First-principles data

Calculations on KCaTi2O6 (potassium calcium titanium oxide) (P4/mmm) with SevenNet-0 (machine-learned potential) yield a unit cell volume of 120.8 Å³, a number of formula units Z of 1 and a volume per atom of 12.08 Å³.